First-principles data

At the LDA level, RbKBaSrCl$_{6}$ in R3, no. 146 shows a hole effective mass (harmonic mean over directions) of 1.391 m0.